- Sr3CaRhO6 (R-3c, No. 167): r²SCAN mean Sr Bader volume 16.3 Å^3, mean Ca Bader volume 11.8 Å^3, mean Rh Bader volume 10.7 Å^3, mean O Bader volume 14.1 Å^3
- Na3Sm2BiS6 (C2/m): r²SCAN mean Na Bader volume 9.5 Å^3, mean Sm Bader volume 17.7 Å^3, mean Bi Bader volume 21.6 Å^3, mean S Bader volume 33.3 Å^3